{"compound": "C16H28Cl6MnN4", "space_group": "P-1", "method": "r²SCAN+rVV10", "electron effective mass [electron masses]": 3.60}
{"compound": "Ru2InSi", "space_group": "P4/mmm", "method": "r2SCAN", "bulk modulus [GPa]": 214}
{"compound": "Mg2Pt3O8", "space_group": "C2/m", "method": "HSE06", "electronic permittivity": 4.97, "refractive index": 2.23, "birefringence": 0.535, "reflectance below the gap": 0.145, "electronic polarisability [Å³ per formula unit]": 20.5}
{"compound": "Rb2AgBaCl5", "space_group": "Cmc21", "method": "r²SCAN+rVV10", "volume [Å³ per atom]": 30.6}
{"compound": "Al2Te5", "space_group": "I4/m", "system": "evaluated at temperature T = 600 K", "method": "r²SCAN+rVV10", "frequency below which heat is carried (50%) [cm-1]": 31, "frequency below which heat is carried (90%) [cm-1]": 84}
{"compound": "(NH3OH)2SiF6·2H2O", "space_group": "C2/c", "method": "r²SCAN+rVV10", "mean Bader basin volume (N) [Å³]": 10.4, "mean Bader basin volume (H) [Å³]": 1.9, "mean Bader basin volume (Si) [Å³]": 2.3, "mean Bader basin volume (O) [Å³]": 15.7, "mean Bader basin volume (F) [Å³]": 13.7}
{"compound": "Ag2ZnGeTe4", "space_group": "I-4", "method": "HSE06", "birefringence at 248 nm on HSE06's bands": 0.434, "refractive index at 248 nm on HSE06's bands": 2.63}
{"compound": "Co3Al2Si", "space_group": "P4/mmm", "system": "treated as non-magnetic", "method": "r2SCAN", "volume [Å³ per atom]": 11.0}
{"compound": "Li4Ca(BO3)2", "space_group": "Pnnm", "system": "N_O defect, Wyckoff position 4g (0.25, 0.86, 0)", "method": "r²SCAN with HSE06 band edges", "unpaired electrons (charge +1)": 0.00, "unpaired electrons (charge 0)": 1, "unpaired electrons (charge -1)": 0.00}
{"compound": "NiPdAu2", "space_group": "P4/mmm", "method": "r2SCAN", "magnetic moment [μB per atom]": 0.00}
{"compound": "Rb2CuCl2F4", "space_group": "I4/mmm", "method": "r²SCAN shifted to the HSE06 gap", "refractive index at long wavelengths": 1.82, "electronic permittivity": 3.32, "refractive index at 589 nm": 1.92, "birefringence at long wavelengths": 0.669, "birefringence at 589 nm": 0.859, "onset of direct absorption at 1 per μm [eV]": 3.61}
{"compound": "In0.75Ga6.25Te10", "space_group": "R32", "system": "random alloy", "method": "HSE06", "calculated band gap with spin-orbit coupling [eV]": 1.52, "calculated least direct gap [eV]": 1.62, "calculated gap bowing [eV]": 0.11}
{"compound": "LaYZn2Ga2", "space_group": "P3m1", "method": "r2SCAN", "interband ε2 (3 eV)": 13, "interband ε2 (5 eV)": 9.4}
{"compound": "AgIn4F12", "space_group": "I4/mmm", "method": "r2SCAN", "states at the Fermi level [per eV per atom]": 0.075}
{"compound": "Mg2RuH6(110) surface", "space_group": "Fm-3m", "system": "outermost layer a half layer of H, subsurface Mg2RuH2", "method": "r2SCAN", "outer atoms move out from slab middle (H) [Å]": -0.04}
{"compound": "BiScTe3", "space_group": "R3m", "system": "small electron polaron", "method": "r²SCAN+rVV10", "remark": "no self-trapped carrier was found", "trapping energy [eV]": 0.00}
{"compound": "CoPd3Au", "space_group": "Cm", "method": "r2SCAN", "calculated band gap with spin-orbit coupling [eV]": 0.00}
{"compound": "La5RhSn2", "space_group": "Pbam", "method": "r2SCAN", "states at the Fermi level per eV per atom of its element (La 5d)": 0.99, "states at the Fermi level per eV per atom of its element (La 4f)": 0.090, "states at the Fermi level per eV per atom of its element (Rh 4d)": 0.15, "states at the Fermi level per eV per atom of its element (Sn 5s)": 0.013, "states at the Fermi level per eV per atom of its element (Sn 5p)": 0.25}
{"compound": "Ag2SnTe3", "space_group": "Imm2", "system": "neutral Va_Sn defect, Sn-rich limit", "method": "r²SCAN+rVV10", "formation energy [eV]": 1.97}
{"compound": "Mg4IrPdSi2", "space_group": "P-6m2", "method": "r2SCAN", "remark": "without LO-TO splitting", "highest zone-center phonon [cm⁻¹]": 350}
{"compound": "Tl2SrVCl6", "space_group": "R-3", "method": "r²SCAN+U+rVV10 shifted to the HSE06 gap", "refractive index at 589 nm (across c)": 1.93, "refractive index at 589 nm (along c)": 1.91}
{"compound": "SiAs4Se8", "space_group": "F-43m", "system": "Al on Si's site", "method": "r²SCAN+rVV10 with HSE06 band edges", "transition level above valence band (0/-1) [eV]": 0.01, "transition level below conduction band (0/-1) [eV]": 1.02}
{"compound": "Rh3Al16", "space_group": "Ccce", "method": "r2SCAN", "bulk modulus [GPa]": 110}
{"compound": "BaGeWO6", "space_group": "P-31c", "method": "r2SCAN", "field gradient Vzz (Ba) [×10²¹ V/m²]": -8.70, "field gradient's asymmetry (Ba)": 0.00, "quadrupole coupling size (Ba) [MHz]": 49.6, "highest NQR line (Ba) [MHz]": 24.8, "field gradient Vzz (Ge) [×10²¹ V/m²]": -1.39, "field gradient's asymmetry (Ge)": 0.00}